Calculated properties

With HSEsol, we obtain for Y₂Mn₂Ga [Cmmm, orthorhombic] a unit cell volume (Z = 2) of 188.3 Å³.
With HSE06+D3(BJ), we obtain for C6H6INO [P21] a unit cell volume of 343.4 Å³ and a number of atoms in the cell of 30.